First-principles data

mBEEF run on BaSrMo2O8 (space group Pm) finished: cell volume (12 atoms) = 205.2 Å³
PBE run on 15R-ZnS finished: volume of the conventional unit cell (hexagonal axes) = 607.8 Å³, number of formula units Z = 15
LDA run on CdSn (space group Pm-3m) finished: unit cell volume (2 atoms) = 46.71 Å³, volume per atom = 23.36 Å³
r²SCAN+rVV10 run on TiNbRuAl5 (space group P4/mmm) finished: unit-cell volume (Z = 1) = 121.8 Å³
PBEsol run on Ba2ZnSeO6 (space group Fm-3m) finished: unit cell volume (Z = 4) = 503.8 Å³
HSE12 run on TiTaNiAl5 (space group P4/mmm) (remark: doubtful) finished: unit cell volume (Z = 1) = 122.3 Å³, volume per atom = 15.29 Å³
SevenNet-0 (machine-learned potential) run on SrCaAuAl (space group Amm2) finished: conventional cell volume (Z = 2) = 237.1 Å³
SG4 run on Mg4CdS4Te (space group I4/m) finished: volume of the conventional unit cell = 388.6 Å³, number of formula units Z = 2
PBEsol run on HfGa (space group P-6m2) finished: conventional cell volume (Z = 1) = 37.47 Å³
r²SCAN+D3(BJ) run on VSnS4 (space group Pmn21) finished: volume of the unit cell (12 atoms) = 248.4 Å³
r²SCAN+rVV10 run on LiVO3 (space group C2/m) finished: unit cell volume = 258.6 Å³, number of formula units Z = 4
HSEsol run on TaPt2 (space group Immm) finished: unit cell volume = 92.19 Å³, number of formula units Z = 2
r²SCAN+rVV10 run on Cs2PbBrF6 (space group C2/m) finished: unit cell volume = 920.0 Å³, number of formula units Z = 4, volume per atom = 23.00 Å³
r²SCAN+SOC run on In3AlSb2As2 (space group Pmm2) finished: unit-cell volume = 241.4 Å³, number of formula units Z = 1
r²SCAN run on Sr2ZrTi(BO3)4 (space group R-3) finished: unit cell volume (hexagonal axes) = 706.2 Å³, number of atoms in the cell = 60, volume per atom = 11.77 Å³
PET-OMAD-S (machine-learned potential) run on B2 YRh (space group Pm-3m) finished: volume of the unit cell = 38.61 Å³, number of formula units Z = 1
PBE run on rock-salt CaS (space group Fm-3m) finished: unit cell volume (8 atoms) = 187.0 Å³
PBE run on MnNiCo2 (space group P4mm) finished: unit cell volume = 86.40 Å³, number of formula units Z = 2
PBE+D3(BJ) run on AuBi2 (space group Fm-3m) finished: volume of the conventional unit cell = 339.8 Å³, number of formula units Z = 4
PBEsol run on Rb2H2S (space group C2/c) finished: cell volume V = 452.5 Å³, number of atoms in the cell = 20
PBEsol run on Pb3GeSn2 (space group Imm2) finished: conventional cell volume = 428.5 Å³, number of formula units Z = 2, volume per atom = 35.71 Å³
PBEsol run on NiCuSb2 (space group P-3m1) finished: conventional cell volume (Z = 1) = 71.54 Å³
r²SCAN run on WIrRh (space group P21/m) finished: cell volume V (Z = 2) = 86.73 Å³
r²SCAN run on Hf2TcRu (space group Fm-3m) finished: unit cell volume = 271.2 Å³, number of formula units Z = 4
AM05 run on TiZr8 (space group P6/mmm) finished: conventional cell volume = 195.1 Å³, number of atoms in the cell = 9
r²SCAN run on Sr2ZnAs2 (space group P3m1) finished: cell volume V (Z = 1) = 148.2 Å³, volume per atom = 29.65 Å³
PET-OMat-S (machine-learned potential) run on L12 NbZn3 (space group Pm-3m) finished: volume of the conventional unit cell (Z = 1) = 61.26 Å³, volume per atom = 15.32 Å³
LDA run on InGaSTe2 (space group Cc) finished: unit cell volume = 589.5 Å³, number of formula units Z = 4, volume per atom = 29.48 Å³
PBE run on ZrTaC2 (space group P4/mmm) finished: conventional cell volume (4 atoms) = 48.14 Å³
r²SCAN run on CsCl-type ScAl finished: volume of the conventional unit cell = 38.28 Å³, number of atoms in the cell = 2, volume per atom = 19.14 Å³
MEAM (force field) run on δ-Pd2Al3 finished: cell volume (5 atoms) = 74.20 Å³
PBEsol run on Ca2N (space group R-3m) finished: unit cell volume (hexagonal axes) = 208.6 Å³, number of atoms in the cell = 9